## PdNi$_2$Al [P4/mmm], uniaxially strained by -1% along [001]
DFT (PBEsol) results
minimum optical phonon frequency ω$_{min}$ at the Γ point (imaginary modes negative): 154.4 1/cm

## MgAu$_2$F$_8$ [C2/m]
SevenNet-l3i5+D3(BJ) (machine-learned potential) results
minimum optical phonon frequency ω$_{min}$ at the Γ point (imaginary modes negative): 36.54 1/cm

## Ag$_4$CuAl$_5$ [P$\bar{6}$m2]
EAM (force field) results
remark: doubtful: it relaxed to a cell whose proportions differ from the given one's by over 8%
minimum optical phonon frequency ω$_{min}$ at the Γ point (imaginary modes negative): 24.09 1/cm

## HfTi2C2N [P3m1]
PET-OMat-S (machine-learned potential) results
minimum optical phonon frequency ω$_{min}$ at the Γ point (imaginary modes negative): 134.3 1/cm

## Ni$_3$SnN [Pm$\bar{3}$m], -3% isotropic strain within the (111) plane
DFT (r2SCAN) results
minimum optical phonon frequency ω$_{min}$ at the Γ point (imaginary modes negative): -78.57 1/cm

## Sn$_5$ZnS$_3$Se$_3$ [R3]
DFT (r2SCAN) results
minimum optical phonon frequency ω$_{min}$ at the Γ point (imaginary modes negative): -70.02 1/cm

## SrB$_2$SiS$_6$ [P1], same cell size and shape as BaB$_2$SiS$_6$
DFT (PBEsol) results
minimum optical phonon frequency ω$_{min}$ at the Γ point (imaginary modes negative): 68.65 1/cm
orientationally averaged electronic relative permittivity ε$_r$,∞: 6.049
direction-averaged n(0): 2.459

## Ti$_6$BP$_2$ [P$\bar{6}$2m]
DFT (PBEsol) results
minimum optical phonon frequency ω$_{min}$ at the Γ point (imaginary modes negative): 214.1 1/cm
phonon-limited in-plane resistivity ρ$_{ab}$ at 300 K: 62.35 uOhm cm
phonon resistivity ρ$_{ph}$ parallel to c at T = 300 K: 10.29 uOhm cm
electron-phonon coupling constant λ: 0.111
conduction-electron mean free path at 300 K: 13.11 nm